monoclinic Ba$_{3}$Al$_{2}$In$_{4}$ (C2/m) was studied in SevenNet-l3i5 (machine-learned potential), where its cell volume equals 590.0 Å³ and its number of formula units Z equals 2.
rhombohedral Pd$_{2}$AuBi$_{4}$ (R$\bar{3}$m) was studied in r2SCAN, where its volume of the unit cell (hexagonal axes, 21 atoms) equals 526.7 Å³.
rhombohedral TaMo$_{2}$N$_{3}$ (R32) was studied in TM, where its unit cell volume (hexagonal axes, 18 atoms) equals 186.1 Å³.
Within r2SCAN, cubic RbTl$_{3}$Br$_{4}$ (Pm$\bar{3}$m) is found to have a volume of the conventional unit cell of 305.4 Å³ and a number of formula units Z of 1.
monoclinic Cu$_{2}$In$_{2}$Hf$_{3}$Se$_{8}$ (C2/m) was studied in r2SCAN, where its volume of the unit cell equals 730.8 Å³ and its number of formula units Z equals 2.
tetragonal MgSO$_{4}$ (magnesium sulfate) (I4$_{1}$/amd) was studied in r2SCAN, where its unit cell volume (24 atoms) equals 244.4 Å³.
Within PBEsol, monoclinic CsBaTa$_{2}$S$_{6}$ (Cm) is found to have a conventional cell volume (40 atoms) of 963.2 Å³.
monoclinic NaBiSi$_{2}$O$_{6}$ (C2/c) was studied in r2SCAN, where its unit-cell volume equals 504.4 Å³ and its number of formula units Z equals 4.
Within r2SCAN, trigonal Cs$_{2}$PoO$_{3}$ (P321) is found to have a conventional cell volume of 324.1 Å³ and a number of formula units Z of 2.
trigonal AlGa$_{3}$O$_{4}$F$_{4}$ (P3m1) was studied in r2SCAN+D3(BJ), where its unit-cell volume equals 134.8 Å³, its number of formula units Z equals 1 and its volume per atom equals 11.23 Å³.
tetragonal HfZrRu$_{2}$Sb$_{2}$ (P$\bar{4}$m2) was studied in LAK, where its volume of the unit cell equals 129.4 Å³ and its number of formula units Z equals 1.
Within r2SCAN, orthorhombic TaGe (Pnma) is found to have a conventional cell volume of 141.8 Å³ and a number of formula units Z of 4.
Within PET-MAD-S 1.6+D3(BJ) (machine-learned potential), orthorhombic Ba$_{3}$Ti$_{2}$O$_{7}$ (Imm2) is found to have a cell volume V (24 atoms) of 339.3 Å³.
VFe3O6 (R3) was studied in PET-OMat-S (machine-learned potential) (remark: not the ground state), where its unit cell volume (hexagonal axes) equals 319.0 Å³ and its number of formula units Z equals 3.
hexagonal Zr$_{3}$O (P6$_{3}$22) was studied in PBEsol, where its unit-cell volume equals 139.4 Å³ and its number of formula units Z equals 2.
Within r2SCAN+U+rVV10, monoclinic HgFe$_{2}$Cl$_{8}$ (C2/m) is found to have a cell volume V (22 atoms) of 587.8 Å³ and a volume per atom of 26.72 Å³.
Within r2SCAN, Cu6NbVSe8 (P-42m) is found to have a cell volume of 355.4 Å³ and a number of atoms in the cell of 16.
tetragonal RuWN (P4/nmm) was studied in PBEsol, where its volume of the unit cell (Z = 2) equals 68.24 Å³.
Within HSE06, tetragonal MgNa$_{2}$SnS$_{4}$ (P$\bar{4}$2m) is found to have a unit cell volume (8 atoms) of 208.0 Å³.
orthorhombic Lu$_{2}$S$_{3}$ (lutetium sulfide) (Pnma) was studied in PBE, where its volume of the conventional unit cell (20 atoms) equals 410.4 Å³ and its volume per atom equals 20.52 Å³.
Within PBE, trigonal Ba$_{2}$Y$_{2}$Rh$_{7}$ (P$\bar{3}$m1) is found to have a unit-cell volume (11 atoms) of 242.8 Å³.
orthorhombic La$_{2}$YSbP (Pmc2$_{1}$) was studied in PET-MAD-S 1.6 (machine-learned potential), where its volume of the unit cell equals 288.3 Å³ and its number of atoms in the cell equals 10.
Within WC, CaIrO3-type Ga2O3 (Cmcm) is found to have a unit cell volume (Z = 4) of 187.6 Å³ and a volume per atom of 9.378 Å³.
tetragonal NiAuAl (P4/nmm) was studied in r2SCAN+rVV10, where its conventional cell volume (6 atoms) equals 81.96 Å³ and its volume per atom equals 13.66 Å³.
LaAu3Zn5 (P21/m) was studied in r2SCAN, where its unit cell volume (Z = 2) equals 329.9 Å³.
Within PET-OMat-S (machine-learned potential), cubic WRh (Pm$\bar{3}$m) is found to have a cell volume V (2 atoms) of 30.73 Å³ and a volume per atom of 15.37 Å³.
Within r2SCAN+rVV10, tetragonal HgZnSnS$_{4}$ (I$\bar{4}$) is found to have a cell volume V of 334.9 Å³, a number of formula units Z of 2 and a volume per atom of 23.92 Å³.
Li2AgF4 (I4/mmm) was studied in r2SCAN, where its cell volume equals 239.1 Å³ and its number of formula units Z equals 2.
TaW2Ag (Fm-3m) was studied in OFR2, where its volume of the unit cell equals 263.0 Å³ and its number of formula units Z equals 4.
Within PBE, monoclinic LuInSi$_{2}$O$_{7}$ (C2) is found to have a unit-cell volume of 279.1 Å³ and a number of formula units Z of 2.
orthorhombic CoNiGeSi (Pmn2$_{1}$) was studied in LDA, where its unit cell volume (8 atoms) equals 95.74 Å³.
Within HSE06, orthorhombic CaCuO$_{2}$ (Cmmm) is found to have a cell volume V of 188.2 Å³, a number of atoms in the cell of 16 and a volume per atom of 11.76 Å³.